First-principles data

Calculations on hole carriers in Mg1 Ni1 O3 (R-3) with r²SCAN+U + spin-orbit coupling yield a Seebeck coefficient at 600 K and a carrier concentration of 1e+18 cm⁻³ of 874 uV/K, a Seebeck coefficient at 600 K and a carrier concentration of 1e+19 cm⁻³ of 676 uV/K, a Seebeck coefficient at 600 K and a carrier concentration of 1e+20 cm⁻³ of 478 uV/K and a Seebeck coefficient at 600 K and a carrier concentration of 1e+21 cm⁻³ of 280 uV/K. With r²SCAN + spin-orbit coupling, we obtain for mobile electrons in Ag1 Ba1 Bi1 Se3 (P21/m) (remark: The undoped crystal's own electrons and holes change the coefficient by 10 μV/K or more up to 10¹⁸ per cm³ at 600 K and up to 10¹⁹ at 900 K, and the second set's often at heavier doping and lower temperature too. Those values hang on the gap, and on giving electrons and holes the same relaxation time. r2SCAN usually makes a gap too narrow. HSE06 gives these bands a gap of 1.00 eV) a Seebeck coefficient at 600 K and a carrier concentration of 1e+18 cm⁻³ of -498 uV/K, a Seebeck coefficient at 600 K and a carrier concentration of 1e+19 cm⁻³ of -325 uV/K, a Seebeck coefficient at 600 K and a carrier concentration of 1e+20 cm⁻³ of -136 uV/K and a Seebeck coefficient at 600 K and a carrier concentration of 1e+21 cm⁻³ of -18 uV/K. Calculations on holes in DyAgTe2 (P-421m) with hybrid DFT (HSE06) yield a Seebeck coefficient at 600 K and a carrier concentration of 1e+18 cm⁻³ of 489 uV/K, a Seebeck coefficient at 600 K and a carrier concentration of 1e+19 cm⁻³ of 298 uV/K, a Seebeck coefficient at 600 K and a carrier concentration of 1e+20 cm⁻³ of 154 uV/K and a Seebeck coefficient at 600 K and a carrier concentration of 1e+21 cm⁻³ of 86 uV/K. Calculations on hole carriers in H2 O8 Se2 Zn1 (P21/c) with r²SCAN + spin-orbit coupling (remark: The holes are so heavy that they may hop rather than move in bands, which the calculation assumes) yield a Seebeck coefficient at 600 K and a carrier concentration of 1e+18 cm⁻³ of 825 uV/K, a Seebeck coefficient at 600 K and a carrier concentration of 1e+19 cm⁻³ of 627 uV/K, a Seebeck coefficient at 600 K and a carrier concentration of 1e+20 cm⁻³ of 428 uV/K and a Seebeck coefficient at 600 K and a carrier concentration of 1e+21 cm⁻³ of 231 uV/K. Calculations on electrons in SrTaAsO6 (P312) with r²SCAN + spin-orbit coupling yield a Seebeck coefficient at 600 K and a carrier concentration of 1e+18 cm⁻³ of -551 uV/K, a Seebeck coefficient at 600 K and a carrier concentration of 1e+19 cm⁻³ of -355 uV/K, a Seebeck coefficient at 600 K and a carrier concentration of 1e+20 cm⁻³ of -172 uV/K and a Seebeck coefficient at 600 K and a carrier concentration of 1e+21 cm⁻³ of -55 uV/K.